According to DFT-HSE06, MgP3SbSi2Zn (P1, no. 1) has a unit cell volume of 174.9 Å³, a number of formula units Z of 1 and a volume per atom of 21.87 Å³.
At the MACE-MPA-0 (machine-learned potential) level, WC-type MoP shows a unit cell volume (2 atoms) of 28.38 Å³.
At the MACE-MPA-0 (machine-learned potential) level, CuPt-ordered GaP0.5As0.5 (R3m, no. 160) shows a volume of the conventional unit cell (hexagonal axes, 12 atoms) of 266.5 Å³ and a volume per atom of 22.20 Å³.
According to MACE-MPA-0 (machine-learned potential), Ag2AsO8PSr2 (Amm2, no. 38) has a cell volume V of 427.8 Å³ and a number of atoms in the cell of 28.
At the r2SCANh level, Al3MgSb3Te3Zn2 (P21, no. 4) shows a volume of the unit cell (24 atoms) of 713.0 Å³ and a volume per atom of 29.71 Å³.
At the PET-OMat-S (machine-learned potential) level, Ga3SbAs2 (P3m1) shows a volume of the conventional unit cell (6 atoms) of 155.3 Å³.
According to DFT-r2SCAN, CoNi3Ti4 (Pmma, no. 51) has a volume of the unit cell (Z = 2) of 214.2 Å³.
According to DFT-r2SCAN, Cu3O6Y (C2/m, no. 12) has a unit cell volume (20 atoms) of 256.8 Å³.
At the rVV10 level, In2Ca2AsSb (P4mm) shows a volume of the unit cell of 181.8 Å³ and a number of formula units Z of 1.
At the r2SCAN+U level, FeMgO6Si2 (I4/m, no. 87) shows a unit-cell volume (40 atoms) of 463.2 Å³.
At the DFT-r2SCAN level, ClCsHORb (P1, no. 1) shows a conventional cell volume (5 atoms) of 136.9 Å³.
According to DFT-r2SCAN, As2Ca2Mn (Ibam, no. 72) has a unit cell volume (Z = 4) of 480.6 Å³ and a volume per atom of 24.03 Å³.